DFT results

Q: What does r2SCAN+rVV10 give for C8H12N2NiO4S (space group Pmc21)?
A: The N-site V_zz is -6.07 ×10²¹ V/m², the asymmetry parameter of the electric field gradient at N is 0.41, the N NQCC (absolute value) is 3.00 MHz, the position of the highest-frequency peak in the nitrogen NQR spectrum is 2.55 MHz, the Ni-site V_zz is 2.59 ×10²¹ V/m² and the asymmetry parameter of the electric field gradient at Ni is 0.67.

Task: estimate the r²SCAN result for CeNiC2 (space group Amm2).
Answer: ħω_p 1.80 eV, RMS Fermi velocity 1.92 ×10⁵ m/s, resistivity–mean free path product (ρλ) 31.6 ×10⁻¹⁶ Ω m², ω_p,min 1.62 eV, ω_p,max 2.00 eV and ρ_0λ along the best axis 26.9 ×10⁻¹⁶ Ω m²